First-principles data

W3In (space group No. 223) by DFT-HSE06 -> unit cell volume (8 atoms) 132.3 Å³
Tl2WBr6 (space group No. 87) by DFT-r2SCAN -> unit cell volume (Z = 2) 555.9 Å³
GeHfO3 (space group No. 38) by DFT-r2SCAN -> cell volume V (10 atoms) 137.2 Å³
MnAl (space group No. 123) by MS-PBEl -> cell volume (Z = 1) 26.60 Å³
SnTe (space group No. 160) by DFT-PBEsol -> volume of the conventional unit cell (hexagonal axes) 185.3 Å³, number of atoms in the cell 6
Hf4O (space group No. 221) by TM -> conventional cell volume 89.09 Å³, number of formula units Z 1
KCs3BrICl2 (space group No. 123) by DFT-PBE -> cell volume 384.7 Å³, number of atoms in the cell 8
AlInSi2O7 (space group No. 5) by AM05 -> unit cell volume 238.1 Å³, number of atoms in the cell 22
Mg3S2Se (space group No. 156) by DFT-PBEsol -> cell volume (6 atoms) 142.1 Å³
La4Ni3FeO12 (space group No. 2) by r²SCAN+U -> unit cell volume (20 atoms) 231.4 Å³
KLiGeF6 (space group No. 149) by DFT-PBEsol -> volume of the unit cell (9 atoms) 130.7 Å³
Sr3SSe2 (space group No. 187) by DFT-PBE -> unit cell volume (Z = 2) 363.3 Å³, volume per atom 30.27 Å³
Cd6ZnS3Te4 (space group No. 160) by DFT-r2SCAN -> unit cell volume (hexagonal axes, 42 atoms) 1255 Å³, volume per atom 29.89 Å³
Mg2SnHg3Se3Te3 (space group No. 8) by DFT-PBEsol -> cell volume (24 atoms) 749.9 Å³, volume per atom 31.25 Å³
WCl6 (space group R-3) by rev-vdW-DF2 -> unit cell volume (hexagonal axes, Z = 3) 525.0 Å³
C2HAg2ClN2S2 (space group No. 14) by r²SCAN+rVV10 -> volume of the unit cell (40 atoms) 656.0 Å³
Ru2Fe2Al3C2 (space group No. 123) by DFT-PBE -> unit cell volume 198.2 Å³, number of formula units Z 2
Y2ScAg3O6 (space group No. 12) by DFT-PBEsol -> unit cell volume 365.7 Å³, number of formula units Z 2
WMo4 (space group No. 69) by MACE-MPA-0 (machine-learned potential) -> volume of the unit cell 314.8 Å³, number of formula units Z 4, volume per atom 15.74 Å³
Hf3Zr3PtCu (space group R3) by DFT (LDA) -> unit-cell volume (hexagonal axes) 446.3 Å³, number of atoms in the cell 24
Lu2OSe2 (space group P21/c) by r²SCAN+rVV10 -> unit cell volume (Z = 4) 421.6 Å³
KLaO2 (space group No. 166) by BLYP -> volume of the unit cell (hexagonal axes) 235.0 Å³, number of atoms in the cell 12
Ge2SeS (space group No. 26) by DFT-r2SCAN -> conventional cell volume 187.6 Å³, number of formula units Z 2
Li4MgBi3 (space group I4/mmm) by DFT-PBE -> unit cell volume (Z = 2) 370.6 Å³
BaSr2ZnTe4 (space group No. 10) by DFT-PBEsol -> unit cell volume (Z = 1) 280.8 Å³, volume per atom 35.10 Å³
Rb2ZrO3 (space group No. 64) by DFT-r2SCAN -> volume of the conventional unit cell 1062 Å³, number of atoms in the cell 48
La6AgAu (space group No. 139) by DFT-r2SCAN -> unit cell volume 525.8 Å³, number of formula units Z 2
BaCO3 (space group No. 155) by DFT (LDA) -> cell volume (hexagonal axes, Z = 3) 238.1 Å³
Bi2CrO6 (space group P42/mnm) by DFT-r2SCAN -> volume of the conventional unit cell (Z = 2) 232.2 Å³
EuRe4Ge2 (space group Pnnm) by PBE+U -> cell volume 500.9 Å³, number of formula units Z 4
NbO (space group No. 221) by SCAN -> unit cell volume 74.53 Å³, number of atoms in the cell 6, volume per atom 12.42 Å³
La3Fe2Sn4 (space group No. 12) by DFT-r2SCAN -> unit cell volume 477.0 Å³, number of formula units Z 2